DFT results

1. AlCu in Cmmm: BEEF-vdW unit cell volume 186.6 Å³, number of formula units Z 6
2. BeZnSe2 in P3m1: DFT-r2SCAN unit cell volume (Z = 1) 79.84 Å³
3. ZnTi2Zr3 in P4/mmm: DFT-r2SCAN unit cell volume 118.9 Å³, number of atoms in the cell 6
4. ordered Zr0.75Ti0.25AuAl in C2/m: DFT-r2SCAN unit cell volume (24 atoms) 429.2 Å³
5. BiNa in P4/mmm: r²SCAN+rVV10 unit cell volume 55.28 Å³, number of atoms in the cell 2
6. Hg3Mg3Se4Te2 in P3m1: r²SCAN0 unit cell volume (Z = 1) 353.6 Å³
7. Lu2S3 in Fddd: PET-OMat-S (machine-learned potential) unit cell volume 1940 Å³, number of formula units Z 16
8. Zr10CsO4N8 in P2/m: DFT-r2SCAN unit cell volume (Z = 1) 321.8 Å³, volume per atom 13.99 Å³
9. rock-salt BN: r²SCAN+D3(BJ) unit cell volume (8 atoms) 42.17 Å³, volume per atom 5.271 Å³
10. Ti2SiSb3 in P-4m2: r²SCAN-L unit cell volume 119.8 Å³, number of formula units Z 1, volume per atom 19.96 Å³
11. CdAg2P2S6 in C2/c: r²SCAN+D3(BJ) unit cell volume (44 atoms) 938.9 Å³
12. RaPtBi in P-6m2: r²SCAN+rVV10 unit cell volume (3 atoms) 97.29 Å³, volume per atom 32.43 Å³